Computed values

Q: What does r2SCAN+rVV10 give for C2/c MgGeO3(110) on I-42d AgAlS2(101)?
A: The work of interfacial separation is 0.90 J m⁻², the shortest interatomic distance across the interface is 1.85 Å and the interface dipole potential is -1.74 eV.